First-principles data

Ta2S in Pbcm, evaluated at temperature T = 600 K | DFT-r2SCAN | median group velocity vg of the heat carriers in the most thermally resistive direction: 1.3 km s⁻¹ | median relaxation time of heat-carrying phonons along the lowest-κ direction: 13 ps
AgMg(CO3)2 in P-1, evaluated at temperature T = 600 K | DFT-r2SCAN | median group velocity of heat-carrying phonons along the direction of highest thermal conductivity: 2.4 km s⁻¹ | τ_median of heat carriers along the axis of largest κ: 2.6 ps